PBEsol predicts that Sr7Mg (P4/mmm, #123) has an ω_log of 7.9 meV and a λ⟨ω²⟩ of 33 meV².
r²SCAN+rVV10 predicts that BaSrHfGeO6 (Pmmm, #47) has a formation enthalpy of -3.10 eV per atom.